Calculated properties

According to optB88-vdW, orthorhombic AlPd2 (space group #62) has an a-axis length of 5.498 angstrom, a unit cell dimension b of 4.086 angstrom and a lattice constant c of 7.854 angstrom.

At the r2SCAN+rVV10 level, tetragonal GaNa2Se4Tl (space group #121) shows a main component Vzz of the EFG tensor at Ga of -0.74 ×10²¹ V/m², an asymmetry parameter of the electric field gradient at Ga of 0.00, a magnitude of CQ(Ga) of 3.04 MHz, a max. NQR freq. (Ga) of 1.52 MHz, a main component Vzz of the EFG tensor at Se of -25.0 ×10²¹ V/m² and an asymmetry parameter of the electric field gradient at Se of 0.53.

According to DFT-HSE06, the point defect Na_i in orthorhombic Na2O2Pd (space group #71) (remark: further charges may be stable) has a (0/+1) level relative to the valence band maximum of 2.40 eV and a (0/+1) level's depth below the conduction band minimum of 0.71 eV.

According to DFT-r2SCAN, FrCaH3 (space group Pm-3m) has a Fr RMS displacement per axis at 0 K of 0.041 angstrom, a Ca RMS displacement per axis at 0 K of 0.054 angstrom and a H RMS displacement per axis at 0 K of 0.161 angstrom.

At the DFT-PBEsol level, monoclinic BaHfO6PbZr (space group #8) shows a me* of 0.43 m_0.

According to isotropic Eliashberg theory in r2SCAN, monoclinic N3Sc3Ti (space group #8) (spin-orbit: if heavy) has a r2SCAN superconducting transition temperature from isotropic Eliashberg theory including any spin-orbit correction of 1.0 K.

According to DFT-r2SCAN, trigonal Ag2AlO4Sc (space group #164) (at 600 K) has a lattice thermal conductivity (kL) of 8.6 W m-1 K-1, an isotopically pure lattice thermal conductivity of 8.6 W m-1 K-1, a lattice thermal conductivity at a crystallite size of 100 nm of 6.8 W m-1 K-1, a thermal diffusivity α (lattice only) of 2.8 mm²/s, a CV/V of 3.12 MJ/(m³ K) and a heat-capacity-weighted relative anharmonic linewidth (% of phonon frequency) of 4.3.

At the DFT-r2SCAN level, Ta2NbW (space group P4/mmm) shows a B0 of 222 GPa.